{"compound": "C2Nb3", "space_group": "P4/mbm", "method": "HSE06", "elastic stiffness coefficient c33 [GPa]": 485.6, "elastic stiffness coefficient c44 [GPa]": 149.1, "Poisson's ratio (Voigt–Reuss–Hill average)": 0.266, "speed of sound (longitudinal, polycrystalline) [km s⁻¹]": 7.694, "polycrystalline shear wave velocity [km s⁻¹]": 4.347, "ΘD (elastic) [K]": 630.4}
{"compound": "HgI6NpV", "space_group": "P312", "method": "r²SCAN+U+rVV10", "electron DOS mass mde [mₑ]": 14, "conduction band effective density of states Nc at 300 K [cm⁻³]": 1.3e+21, "ΔE to next CB (same spin) [eV]": 0.00, "energy separation to the opposite-spin conduction band minimum [eV]": 0.87, "effective mass (holes) [mₑ]": 0.73, "hole DOS effective mass [mₑ]": 0.48}
{"compound": "MoNi2", "space_group": "Cmcm", "method": "r²SCAN", "E_f [eV per atom]": 0.0}
{"compound": "NbTiV4", "space_group": "F-43m", "method": "r²SCAN", "lowest optical-branch frequency at the BZ center (negative for an imaginary mode) [cm-1]": 78.14}
{"compound": "Nd3CoAlS7", "space_group": "P63", "system": "Al and Co on each other's sites, charge: 0", "method": "r²SCAN", "formation energy of a pair of neighbouring anti-site defects [eV]": 0.78}
{"compound": "Ga2Mg", "space_group": "P6/mmm", "method": "r²SCAN", "imaginary dielectric function ε2 (interband only) at 0.5 eV": 85, "imaginary dielectric function ε2 (interband only) at 0.75 eV": 75, "imaginary dielectric function ε2 (interband only) at 1 eV": 46, "imaginary dielectric function ε2 (interband only) at 1.25 eV": 46, "imaginary dielectric function ε2 (interband only) at 1.5 eV": 27, "imaginary dielectric function ε2 (interband only) at 2 eV": 19}
{"compound": "LiCu2TaSeS3", "space_group": "Ima2", "method": "TM", "calculated band-gap energy [eV]": 1.8}
{"compound": "MgPtSe2", "space_group": "Immm", "method": "HSE06", "calculated band-gap energy [eV]": 0.2}